Compound & Space group & Theory & Result \\
\hline
Ca$_2$YMg intermetallic & P4mm, #99 & DFT (r2SCAN) & unit cell volume 139.7 Å³; number of formula units Z 1; volume per atom 34.93 Å³ \\
Ba2PbO4 & P42/ncm & DFT (r2SCAN) & unit cell volume (Z = 4) 499.5 Å³ \\
MnSn$_2$TaO$_8$ (manganese tin tantalum oxide) & Cmm2, #35 & MACE-MPA-0 (machine-learned potential) & unit cell volume (Z = 2) 293.0 Å³ \\
titanium trialuminide & I4/mmm, #139 & DFT (r2SCAN) & volume of the conventional unit cell (Z = 8) 498.9 Å³ \\
Hf$_4$Ir$_7$Co intermetallic & C2/m, #12 & DFT-PBEsol & unit cell volume (24 atoms) 382.8 Å³ \\
TiPdAu$_6$ intermetallic & C2/m, #12 & SevenNet-0 (machine-learned potential) & volume of the unit cell (16 atoms) 277.5 Å³; volume per atom 17.34 Å³ \\
Cu$_2$Al$_5$ intermetallic & C2/m, #12 & HISS & cell volume V (14 atoms) 208.2 Å³ \\
ordered Sc$_3$SiTe$_{0.5}$Se$_{1.5}$ & C2, #5 & PET-MAD-S 1.6 (machine-learned potential) & volume of the conventional unit cell (24 atoms) 516.1 Å³ \\
PbHg$_3$Br$_5$ (lead mercury bromide) & I4/mmm, #139 & r2SCAN+rVV10 & volume of the conventional unit cell (Z = 4) 1098 Å³ \\
Ti$_3$ON & Imm2, #44 & DFT (r2SCAN) & unit cell volume 112.0 Å³; number of atoms in the cell 10 \\
zinc silicon arsenide & P$\bar{4}$2c, #112 & DFT (r2SCAN) & cell volume (16 atoms) 343.0 Å³; volume per atom 21.44 Å³ \\
Rh$_4$AsP & R$\bar{3}$m, #166 & DFT (r2SCAN) & unit-cell volume (hexagonal axes) 263.5 Å³; number of formula units Z 3 \\